orthorhombic NbPdS2 (Pmna, no. 53) was studied in r²SCAN+rVV10, where its formation energy equals -0.72 eV/atom.

rhombohedral AlBiBr6 (R3, no. 146) was studied in r²SCAN+rVV10, where its formation energy equals -1.02 eV/atom.

Within PBE, orthorhombic cobalt phosphosulphide (Pca21, no. 29) is found to have a formation energy of -0.59 eV/atom.

Within r2SCAN, monoclinic yttrium disulfide (P21/c, no. 14) is found to have a formation energy of -1.99 eV/atom.

Within r²SCAN+rVV10, Mg2MoTe2Cl4 (P3m1) is found to have a formation energy of -1.58 eV/atom.

zinc-blende BeS (F-43m) was studied in SCAN (remark: doubtful: it includes the strain energy of another functional's geometry), where its formation energy equals -1.29 eV/atom. Experiment gives it a formation enthalpy of -56.1 kcal/mol (sphalerite, powder).

Within PBE, trigonal Bi2Si2O7 (P-3, no. 147) is found to have a formation energy of -1.89 eV/atom.

Within r²SCAN+rVV10, CaBiO2I (I4mm) is found to have a formation energy of -2.03 eV/atom.

Within r2SCAN, hexagonal lithium zinc arsenide (P63mc, no. 186) is found to have a formation energy of -0.59 eV/atom.

tetragonal Ti2Pr2O5S2 (I4/mmm, no. 139) was studied in r2SCAN, where its formation energy equals -3.14 eV/atom.

Within r²SCAN+rVV10, trigonal W2Hg2TeSe3 (P3m1, no. 156) is found to have a formation energy of -0.33 eV/atom.

Within HSE06, InS (I4/mcm) is found to have a formation energy of -0.51 eV/atom. As measured, InS (Pnnm) has a formation enthalpy of -138.1 kJ/mol, or -0.7157 eV/atom (298.15 K).

tetragonal W3Nb (P4/mmm, no. 123) was studied in PET-MAD-S 1.6 (machine-learned potential), where its formation energy equals -0.03 eV/atom.

tetragonal ZrAlCSi (P4/mmm, no. 123) was studied in PBEsol, where its formation energy equals 0.24 eV/atom.

rhombohedral cesium tetratellurite (R3m, no. 160) was studied in r2SCAN, where its formation energy equals -1.17 eV/atom.

orthorhombic ScCuSrSe3 (Cmcm, no. 63) was studied in r2SCAN, where its formation energy equals -1.69 eV/atom.